We ran HSE06 hybrid DFT on Tl2Cu2S3 in Pnma and found that its theoretical band gap is 0.85 eV.
When a (110)-oriented surface of Sc3Co2Zn in P4/mmm (8.7 Å thick) is calculated with mBEEF, the theoretical band gap is 0.00 eV.
When Pr(SH)2Br in P21/m is calculated with HSE06 hybrid DFT (remark: 4f levels left out), the theoretical band gap is 3.54 eV.
We ran LC-ωPBE on TlAsSe2 in P21/c (on the r2SCAN+rVV10 structure) and found that its theoretical band gap is 5.52 eV.
When TiMn6Si6 in P6/mmm is calculated with r2SCAN meta-GGA, the theoretical band gap is 0.00 eV.
We ran MVS on Cd3Zn2S5 in R3m and found that its theoretical band gap is 2.28 eV.
We ran r2SCAN+rVV10 on Sr2Ca2Bi2Se in I4/mmm (under an applied pressure of 4 GPa) and found that its theoretical band gap is 0.87 eV.
We ran HSE06 hybrid DFT on BaSbAs2 in C2/m and found that its theoretical band gap is 0.00 eV.
When CaSn2S3 in P-3m1 is calculated with B3PW91, the theoretical band gap is 1.30 eV.
We ran DFT-LDA on MgPbSSe in R3m (+2.4% [0001] uniaxial strain, lateral dimensions fixed) and found that its theoretical band gap is 0.65 eV.
We ran r2SCAN+rVV10 on SnVSe4 in C2/m and found that its theoretical band gap is 0.00 eV.
When TlW3Re3Se8 in R3 is calculated with HSE06 hybrid DFT, the theoretical band gap is 1.60 eV.
We ran r2SCAN+rVV10 on RbHgInI4 in C2/m and found that its theoretical band gap is 1.61 eV.
We ran HSE06 hybrid DFT on BiAsO4 (bismuth(III) arsenate) in C2/c and found that its theoretical band gap is 3.87 eV.
We ran r2SCAN meta-GGA on Y4Pt3 in R-3 and found that its theoretical band gap is 0.00 eV.
We ran HSE06 hybrid DFT on Na2O2 (sodium peroxide) in P-62m and found that its theoretical band gap is 3.96 eV.
We ran r2SCAN+rVV10 on MgCdGe2As4 in I-4 and found that its theoretical band gap is 0.78 eV.
When Ge3Si7 in Imm2 (uniaxial strain ∥ [010]: +0.5%) is calculated with r2SCAN+rVV10, the theoretical band gap is 0.55 eV. Measurements on Si0.70Ge0.30 (alloy, amorphous) find an optical gap of 1.5 eV (film, hydrogenated amorphous alloy).
When C34H24Cl2O6 in P-1 is calculated with HSE06 hybrid DFT, the theoretical band gap is 3.33 eV.
We ran HSE06 hybrid DFT on NdPdSb in P63/mmc (remark: 4f levels left out) and found that its theoretical band gap is 0.00 eV.
We ran HSE06 hybrid DFT on LaP6N12H4 in Aem2 and found that its theoretical band gap is 1.06 eV.
When K3NaMoWO8 in P3m1 (uniaxial strain ∥ [11-20]: -0.5%) is calculated with HSE06 hybrid DFT, the theoretical band gap is 6.31 eV.
When C11H9CeN2O7 in P-1 is calculated with r2SCAN+rVV10, the theoretical band gap is 0.89 eV.
We ran HSE06 hybrid DFT on YbHgSn in P63mc and found that its theoretical band gap is 0.00 eV.
When Cu8Si in I4/mmm is calculated with r2SCAN meta-GGA, the theoretical band gap is 0.00 eV.
We ran PBEsol+DMFT on Tl2MnSiTe4 in I-42m and found that its theoretical band gap is 0.92 eV.
We ran r2SCAN meta-GGA on SnO2 (stannic oxide) in Ama2 and found that its theoretical band gap is 2.95 eV. When SnO2 (P42/mnm) is measured, the band gap is 3.6 eV (bulk).
We ran r2SCAN meta-GGA on La2HfPd9 in P4/mmm and found that its theoretical band gap is 0.00 eV.
When Pt2Ni2Cu3Ru in Fmmm is calculated with HSE06 hybrid DFT, the theoretical band gap is 0.00 eV.
When C13H15NO3 in P-1 is calculated with HSE06 hybrid DFT, the theoretical band gap is 4.19 eV.
We ran r2SCAN+rVV10 on C18H16N4O in C2/c and found that its theoretical band gap is 3.07 eV.
We ran r2SCAN meta-GGA on CaDyScO4 in Pnma (remark: 4f levels left out) and found that its theoretical band gap is 4.05 eV.